[r2SCAN+U+rVV10] AgMoCl4 (C2/c): electron effective mass at 9° from the a axis = 2.5 m_e, effective mass of electrons at an angle of 9° to the normal of the ab plane = 4.5 m_e, electron effective mass along b = 4.7 m_e
[PBEsol] Sc2HfZrTi4Sb4 (Amm2): aggregate compressional wave velocity V_P = 5.088 km/s, aggregate shear-wave velocity V_S = 2.742 km/s, Debye temperature from elastic wave velocities = 335.9 K
[r2SCAN+rVV10] SbAs3Se6 (P-1): ρ = 5.06 g cm⁻³, energy above the convex hull of competing phases = 11 meV/atom, cohesive energy = 2.98 eV/atom
[r2SCAN+rVV10] Fm-3m Au(110) on Pmc21 ScAlN2(010) [wurtzite (10-10)], fit 3: minimum atom–atom distance between film and substrate = 2.18 angstrom, interfacial dipole energy = 2.03 eV
[r²SCAN] Sr4SbTe2Cl (I4/mmm), +2.4% biaxial (100) strain at constant perpendicular cell length: lowest optical phonon frequency at Γ (imaginary shown as negative) = -31.33 cm⁻¹, mean electronic dielectric constant ε_∞ = 5.318, isotropically averaged refractive index n(λ → ∞) = 2.306
[HSE06] Cu4SnP10 (11-20) surface (R3m), terminated by half a layer of Cu2P6 over Cu2SnP4, from the bulk band edges: surface electron affinity = 5.0 eV
[HSE06] c-indium(III) oxide, Ga substituting for In neighboring an O self-interstitial: E_b (isolated defects minus complex) for Fermi level at the host's own trapped hole's level = 0.49 eV, E_b (isolated defects minus complex) for Fermi energy at mid-gap = 0.45 eV, E_b (isolated defects minus complex) for Fermi energy at the conduction band edge = 0.18 eV, E_b (isolated defects minus complex) for neutral defects = 0.45 eV
[r2SCAN+rVV10] Rb2NaPuCl6 (P21/c): on-site magnetic moment m_Pu = 4.70 μ_B
[r²SCAN] BaSnF6 (Cmme): E_hull = 75 meV/atom, cohesive energy = 4.62 eV/atom, ρ = 5.22 g cm⁻³, formation enthalpy with spin-orbit coupling = -3.291 eV/atom
[optB88-vdW] YTiIr2Al (I-4m2), neutral Ir vacancy defect, supercell size: 25 atoms, reference: pure elements (remark: doubtful: it includes the strain energy of another functional's geometry): ΔE_f = 3.0 eV
[r²SCAN] sibirskite (CaBO2(OH)): ρ = 2.61 g cm⁻³, energy above the convex hull of competing phases = -11 meV/atom, cohesive energy = 5.76 eV/atom
[r²SCAN] Ba2PdAu3Al4 (P-4m2): average net Bader charge per Ba atom = 1.26 e, average net Bader charge per Pd atom = -1.42 e, average net Bader charge per Au atom = -2.23 e, average net Bader charge per Al atom = 1.39 e
[r²SCAN] LaYPd4Sn2 (P-6m2): electric field gradient (EFG) V_zz at tin nuclei = 14.2 ×10²¹ V/m², η_Q(Sn) = 0.00
[r2SCAN+rVV10] Ba2AuP (Fm-3m): compression modulus = 44 GPa
[r²SCAN] SrNi2Si2 (Fddd): average net Bader charge per Sr atom = 1.39 e, average net Bader charge per Ni atom = -0.70 e, average net Bader charge per Si atom = 0.00 e
[r2SCAN+rVV10] W2MoTe4Se2 (P3m1): E_hull = 51 meV/atom, cohesive energy = 4.54 eV/atom, ρ = 8.48 g cm⁻³, formation enthalpy with spin-orbit coupling = -0.272 eV/atom